{"formula": "InAs/InP0.5As0.5 interface, strained to GaSb (001)", "xc": "HSE06 with spin–orbit coupling", "CBM of InP0.5As0.5 relative to InAs [eV]": 0.230, "VBM of InAs relative to InP0.5As0.5 [eV]": 0.117, "calculated Eg(InAs) [eV]": 0.263, "calculated Eg(InAs0.5P0.5) [eV]": 0.610}
{"formula": "Sr3Zn2Ga4", "sg": "P-6m2", "xc": "DFT (r2SCAN)", "mean interband ε″ (800–2500 nm)": 21}
{"formula": "WYB4", "sg": "Pbam", "case": "temperature: 300", "xc": "Boltzmann equation in the hybrid HSE06", "average lattice thermal conductivity at 300 K from the Boltzmann transport equation (HSE06) [W m-1 K-1]": 48.39, "HSE06 Boltzmann-transport lattice thermal conductivity κl along the poorest-conducting direction at 300 K [W m-1 K-1]": 38.93, "max/min LTC anisotropy at 300 K (DFT-HSE06 + BTE)": 1.62, "mean frequency-normalised phonon linewidth at 300 K from HSE06 Boltzmann transport [%]": 0.34, "proportion of lattice thermal conductivity due to interband phonon tunnelling at 300 K (Boltzmann transport, HSE06) [%]": 0.49}
{"formula": "Sr2RuGa3", "sg": "P63/mmc", "xc": "DFT (r2SCAN)", "bulk modulus [GPa]": 56}
{"formula": "InIr7", "sg": "Fm-3m", "xc": "DFT (r2SCAN)", "volume [Å³ per atom]": 14.7}
{"formula": "In3Ir2TiHf2", "sg": "Amm2", "xc": "DFT (r2SCAN)", "unscreened Drude ħω_p [eV]": 2.46, "minimum principal-axis bare plasma energy ħω_p,min [eV]": 1.72, "energy of the lowest plasmon mode [eV]": 14.35, "solar absorptance of an opaque sample [%]": 40, "visible light transmittance of a 10 nm film [%]": 18, "spectral extent of optical hyperbolicity [eV]": 0.00}
{"formula": "BiPd5Sb", "sg": "P4/mmm", "xc": "DFT (r2SCAN)", "Pd 4d projected DOS at the Fermi level (states/eV per Pd atom)": 0.51, "Bi 6s projected DOS at the Fermi level (states/eV per Bi atom)": 0.10, "Bi 6p projected DOS at the Fermi level (states/eV per Bi atom)": 0.88, "Sb 5s projected DOS at the Fermi level (states/eV per Sb atom)": 0.14, "Sb 5p projected DOS at the Fermi level (states/eV per Sb atom)": 0.58}
{"formula": "Bi2In2Pd3", "sg": "R-3m", "xc": "r²SCAN+rVV10", "Drude plasma energy ħΩ_p [eV]": 5.04, "rms electron group velocity at EF [×10⁵ m/s]": 7.29, "resistivity–mean free path product (ρλ) [×10⁻¹⁶ Ω m²]": 14.6, "lowest free-carrier plasma energy [eV]": 4.80, "ωp,max [eV]": 5.16, "resistivity–mean free path product along the best axis [×10⁻¹⁶ Ω m²]": 14.0}
{"formula": "ScNpTiO6", "sg": "P42nm", "xc": "r²SCAN shifted to the HSE06 gap", "long-wavelength index of refraction": 2.18, "high-frequency dielectric constant ε∞": 4.77, "refractive index n (λ = 589 nm)": 2.26, "birefringence in the long-wavelength limit": 0.173, "optical birefringence at 589 nm": 0.176, "Abbe no.": 20}
{"formula": "TiNpCsS4", "sg": "P-1", "xc": "hybrid DFT (HSE06)", "calculated band gap [eV]": 2.45}
{"formula": "SnIrLa", "sg": "P-62m", "xc": "DFT (r2SCAN)", "remark": "metallic, and in good metals electrons carry most of the heat", "P-wave velocity VP [km/s]": 3.91, "shear-wave speed cs [km/s]": 1.92, "average speed of sound [km/s]": 2.16, "TD [K]": 225, "glass limit of κ_lat [W m-1 K-1]": 0.53}
{"formula": "thorium dioxide", "sg": "Fm-3m", "xc": "DFT (r2SCAN)", "Th phonon band center [cm-1]": 134, "O phonon band center [cm-1]": 385}
{"formula": "GaCuMn4", "sg": "P4/mmm", "xc": "DFT (r2SCAN)", "density [g/cm³]": 7.03, "energy relative to competing phases [meV atom⁻¹]": 17, "crystal binding energy relative to isolated atoms [eV per atom]": 3.42, "N(EF) [per eV per atom]": 0.25}
{"formula": "Cs2IrF6", "sg": "P-3m1", "xc": "DFT (r2SCAN)", "298 K rms displacement ⟨u_c²⟩^(1/2) of cesium atoms [angstrom]": 0.154, "√⟨u_⊥c²⟩ of Cs at 298 K [angstrom]": 0.137, "298 K rms displacement ⟨u_c²⟩^(1/2) of iridium atoms [angstrom]": 0.126, "√⟨u_⊥c²⟩ of Ir at 298 K [angstrom]": 0.113, "298 K rms displacement ⟨u_c²⟩^(1/2) of fluorine atoms [angstrom]": 0.168, "√⟨u_⊥c²⟩ of F at 298 K [angstrom]": 0.155}
{"formula": "La2Ni4GaSb3", "sg": "P-4m2", "xc": "DFT (r2SCAN)", "Drude plasma energy ħΩ_p [eV]": 3.99, "rms electron group velocity at EF [×10⁵ m/s]": 5.03, "resistivity–mean free path product (ρλ) [×10⁻¹⁶ Ω m²]": 16.4, "lowest free-carrier plasma energy [eV]": 3.21, "ωp,max [eV]": 4.33, "resistivity–mean free path product along the best axis [×10⁻¹⁶ Ω m²]": 13.7}
{"formula": "IrZr6Te2", "sg": "P31m", "case": "neutral missing Te atom (V_Te), 27-atom cell", "xc": "DFT (PBEsol)", "electronic density of states near the Fermi level (within about 0.4 eV) [states/eV per atom]": 0.880}